When D022 TiAl3 (I4/mmm) is calculated with r²SCAN+rVV10, the net magnetization is 0.0 μB/atom.

We ran HSE06 on rhombohedral Li$_{4}$SrAs$_{2}$ (lithium strontium arsenide) (R-3m) and found that its net magnetization is 0.0 μB/atom.

When Ni3Sn (P63/mmc) is calculated with PBEsol, the net magnetization is 0.0 μB/atom.

When tetragonal RaCaRh$_{2}$H$_{6}$ (radium calcium rhodium hydride) (P4/mmm) is calculated with r2SCAN, the net magnetization is 0.0 μB/atom.

We ran PBEsol on cubic Hf$_{3}$SnC (hafnium tin carbide) (Pm-3m) and found that its net magnetization is 0.0 μB/atom.

We ran r2SCAN on gersdorffite-P213 (NiAsS) and found that its net magnetization is 0.1 μB/atom.

We ran r²SCAN+rVV10 on BaThBr6 (C2/m) and found that its net magnetization is 0.0 μB/atom.

When HeFe2F6 (Fm-3m) is calculated with r²SCAN+U, the net magnetization is 0.0 μB/atom.

We ran r²SCAN+rVV10 on rhombohedral RbNF$_{6}$ (R-3) and found that its net magnetization is 0.0 μB/atom.

When SmIn6Ga (P4/mmm, no. 123) is calculated with r2SCAN (remark: 4f moments left out), the net magnetization is 0.0 μB/atom.

When cubic CaVO$_{3}$ (Pm-3m) is calculated with WC (remark: doubtful), the net magnetization is 0.0 μB/atom.

When NiSi3P4 (I-42m) is calculated with r2SCAN, the net magnetization is 0.0 μB/atom.